| Formula | Symmetry | Functional | Result |
|---|---|---|---|
| monoclinic LuTaSe4 | #13 | DFT (PBEsol) | unit cell volume 283.1 Å³; number of formula units Z 2; volume per atom 23.59 Å³ |
| GaGe | Cm | DFT (r2SCAN) | cell volume (8 atoms) 167.8 Å³ |
| Sc6RhAl2 | P-62m | DFT (r2SCAN) | unit-cell volume 193.0 Å³; number of atoms in the cell 9 |
| B2 YCd | - | hybrid DFT (HSE06) | unit-cell volume (2 atoms) 52.74 Å³; volume per atom 26.37 Å³ |
| monoclinic Zr9Be8PbSi8Bi | #10 | DFT (r2SCAN) | unit cell volume (54 atoms) 868.3 Å³ |
| rhombohedral Y2Ni3PCl | #160 | DFT (PBEsol) | volume of the unit cell (hexagonal axes) 350.9 Å³; number of formula units Z 3; volume per atom 16.71 Å³ |
| monoclinic Zn2Pb2As3P | #5 | DFT (r2SCAN) | unit cell volume 414.7 Å³; number of formula units Z 2 |
| rhombohedral BaSr2V2O8 | #160 | hybrid DFT (HSE06) | volume of the unit cell (hexagonal axes, Z = 3) 579.7 Å³; volume per atom 14.86 Å³ |
| rhombohedral NiPt2Se6 | #148 | HSE06+D3(BJ) | cell volume V (hexagonal axes) 496.3 Å³; number of atoms in the cell 27 |
| tetragonal Ti2TaWRu4 | #123 | PET-OMat-S (machine-learned potential) | cell volume V (8 atoms) 120.8 Å³ |
| SnSi6C3Ge4 | Imm2 | DFT (r2SCAN) | volume of the conventional unit cell 468.6 Å³; number of atoms in the cell 28 |
| monoclinic K4CuAgP2 | #12 | DFT (PBEsol) | unit cell volume 421.2 Å³; number of formula units Z 2 |
| tetragonal CdSn4Se5 | #87 | N12 | unit cell volume (20 atoms) 522.0 Å³ |
| monoclinic HfZrSeS5 | #6 | r2SCAN+rVV10 | cell volume 338.7 Å³; number of atoms in the cell 16; volume per atom 21.17 Å³ |
| cubic Sn7Pb | #215 | PET-MAD-S 1.6 (machine-learned potential) | unit cell volume (Z = 1) 291.1 Å³; volume per atom 36.39 Å³ |
| Sc2TeS | R3m | DFT (r2SCAN) | unit-cell volume (hexagonal axes, 12 atoms) 253.4 Å³; volume per atom 21.12 Å³ |